DFT results

r2SCAN+rVV10 predicts that hexagonal CsAuSe (P63/mmc) has a net magnetic moment of 0.00 μB per formula unit.
r2SCAN+U gives Fe2MoO6 (C2) a net magnetic moment of 0.00 μB per formula unit.
r2SCAN meta-GGA gives orthorhombic TiMo3C3 (Pmma) a net magnetic moment of 0.00 μB per formula unit.
r2SCAN meta-GGA gives orthorhombic Ni3W7O20 (Cmmm) a net magnetic moment of 0.00 μB per formula unit.